First-principles data

* Ba$_{3}$Sn$_{2}$S$_{7}$ [P2$_{1}$/c]: r²SCAN+rVV10 K$_{0}$ 34 GPa
* VO[BO$_{2}$F(OH)] [P2$_{1}$2$_{1}$2$_{1}$]: r²SCAN+U+rVV10 K$_{0}$ 64 GPa
* InCmO$_{3}$ [R3c]: r2SCAN K$_{0}$ 137 GPa
* MgInTe2 [R-3m]: r²SCAN+rVV10 K$_{0}$ 50 GPa
* Sc$_{2}$MoO$_{6}$ [P4$_{2}$/mnm]: r2SCAN K$_{0}$ 196 GPa
* Y$_{7}$ScO$_{12}$ [C2/c]: r2SCAN K$_{0}$ 151 GPa
* K$_{2}$Nd(NO$_{3}$)$_{5}$·2H$_{2}$O [Fdd2]: r2SCAN K$_{0}$ 23 GPa
* Ba$_{2}$Bi$_{2}$O$_{7}$ [Imma]: r2SCAN K$_{0}$ 112 GPa
* HfTi$_{2}$Ni$_{3}$PdAs$_{4}$ [Pm]: r2SCAN K$_{0}$ 147 GPa
* VNi$_{4}$Cu$_{3}$ [I4/mmm]: r2SCAN K$_{0}$ 203 GPa
* V$_{3}$CrFe$_{2}$ [P-3m1]: r2SCAN K$_{0}$ 106 GPa
* NdMnSi [P4/nmm]: r2SCAN K$_{0}$ 75 GPa